First-principles data

According to optB86b-vdW, 1T-HfSe2 in P-3m1 (+1.5% [1-100]/[0001] shear strain) has a strain energy of 0.207 meV atom⁻¹ and a shear stress τ of 0.172 GPa.

At the EAM (force field) level, Fe2Pd2Ni3 in C2/m (-0.8% biaxial strain in the (001) plane) shows a strain energy of 0.824 meV atom⁻¹ and a ⟨σ_∥⟩ (tension positive) of -1.382 GPa.

At the PET-MAD-S 1.6 (machine-learned potential) level, wurtzite InP (-0.75% [1-100] uniaxial strain) shows a strain energy of 0.371 meV atom⁻¹ and a uniaxial tensile stress (negative in compression) of -0.613 GPa.

According to PET-OMat-S (machine-learned potential), ZrPtGe (zirconium platinum germanide) in F-43m (-3% (001) biaxial strain) has a strain energy of 22.18 meV atom⁻¹ and a ⟨σ_∥⟩ (tension positive) of -6.076 GPa.

At the GFN1-xTB (tight binding) level, In5GaP5As in P3m1 (+2% biaxial strain in (11-20), no Poisson relaxation) shows a strain energy of 9.377 meV atom⁻¹ and a ⟨σ_∥⟩ (tension positive) of 2.786 GPa.

According to SevenNet-l3i5 (machine-learned potential), Ti5Al2C3 in R-3m (-1% biaxial strain in the (11-20) plane) has a strain energy of 2.445 meV atom⁻¹ and a ⟨σ_∥⟩ (tension positive) of -2.975 GPa.

According to SevenNet-l3i5 (machine-learned potential), FeNiP in P-62m (+1.8% shear strain between [11-20] and [0001]) has a strain energy of 0.783 meV atom⁻¹ and a shear stress τ of 1.277 GPa.

At the rVV10 level, C4H8N10O8 in P-1 (+1.5% (001) biaxial strain) shows a strain energy of 0.413 meV atom⁻¹ and a ⟨σ_∥⟩ (tension positive) of 0.460 GPa.

According to DFT (r2SCAN), rhombohedral KNbO3 in R3m (+4.5% uniaxial strain along [11-20]) has a strain energy of 10.55 meV atom⁻¹ and a uniaxial tensile stress (negative in compression) of 6.402 GPa.

According to r2SCAN+D3(BJ), rhombohedral Bi2Se3 (-1.5% [0001] uniaxial strain) has a strain energy of 0.625 meV atom⁻¹ and a uniaxial tensile stress (negative in compression) of -0.464 GPa.

At the DFT (LDA) level, tetragonal perovskite PbTiO3 (+3% biaxial strain in (100), no Poisson relaxation) shows a strain energy of 18.62 meV atom⁻¹ and a ⟨σ_∥⟩ (tension positive) of 7.392 GPa.

At the MACE-MPA-0 (machine-learned potential) level, Cs2CaCl2I2 in I4/mmm (-1.5% [100] uniaxial strain) shows a strain energy of 0.925 meV atom⁻¹ and a uniaxial tensile stress (negative in compression) of -0.476 GPa.